DFT results

compound; space group; theory; result
Na2TaNbO6; #146; SevenNet-0+D3(BJ) (machine-learned potential); "volume of the conventional unit cell (hexagonal axes) 362.5 Å³; number of atoms in the cell 30"
PtNi4; I4/m; DFT (PBEsol); unit cell volume (10 atoms) 113.9 Å³
AgMnVO4; Pnma; r2SCAN+rVV10; "unit cell volume 340.8 Å³; number of formula units Z 4"
alpha-Mg3Sb2; -; DFT (LDA); "conventional cell volume 124.5 Å³; number of atoms in the cell 5; volume per atom 24.90 Å³"
In2GaSe2S; #8; PBE+D3(BJ); "conventional cell volume 643.5 Å³; number of formula units Z 4"
C18H8B2N4O4; P-1; HSE06+D3(BJ); "unit cell volume (36 atoms) 411.4 Å³; volume per atom 11.43 Å³"
HgZnTe2; #156; SevenNet-0 (machine-learned potential); "cell volume 132.0 Å³; number of atoms in the cell 4"
Pb2GaF7; P-1; DFT (r2SCAN); "volume of the conventional unit cell (Z = 2) 284.4 Å³; volume per atom 14.22 Å³"
La4Zr3O12; #148; DFT (PBE); "volume of the conventional unit cell (hexagonal axes, 57 atoms) 803.4 Å³; volume per atom 14.10 Å³"
Sc2AuCdGe2; Pmm2; MACE-MPA-0 (machine-learned potential); unit-cell volume (6 atoms) 117.8 Å³
BaSrZnTeO6; Cm; DFT (PBEsol); unit cell volume (20 atoms) 259.1 Å³
In10GaPb; C2; DFT (PBE); unit cell volume (Z = 2) 657.5 Å³
Fe2NiPd; #123; DFT (r2SCAN); "unit-cell volume 49.84 Å³; number of formula units Z 1"
Pd2AuInSn; #156; DFT (r2SCAN); "cell volume 96.56 Å³; number of atoms in the cell 5"
VOBr3; #39; HSE06+D3; "unit cell volume (20 atoms) 712.8 Å³; volume per atom 35.64 Å³"
Hf3TaFe8; #156; PET-OMat-S (machine-learned potential); "unit cell volume 164.2 Å³; number of atoms in the cell 12"
AlP; #166; rVV10; unit cell volume (hexagonal axes, Z = 6) 260.2 Å³
MoZr3Nb2N6; #187; hybrid DFT (HSE06); "unit-cell volume (12 atoms) 131.6 Å³; volume per atom 10.97 Å³"
Ca4Hf3ZrS12; #6; DFT (PBEsol); "unit cell volume 416.1 Å³; number of formula units Z 1; volume per atom 20.80 Å³"
Li6O2(O2); #12; DFT (r2SCAN); "cell volume (Z = 16) 1326 Å³; volume per atom 8.290 Å³"
Ca2Mg2Al15; #166; DFT (r2SCAN); "unit-cell volume (hexagonal axes) 1073 Å³; number of atoms in the cell 57"
Au2InAl3; #115; MACE-MPA-0 (machine-learned potential); cell volume V (6 atoms) 120.3 Å³
Pb3Ni2O5; #65; PET-OMat-S (machine-learned potential); unit cell volume (20 atoms) 304.1 Å³
In3AlP3As; #25; DFT (r2SCAN); "volume of the conventional unit cell 199.7 Å³; number of formula units Z 1; volume per atom 24.96 Å³"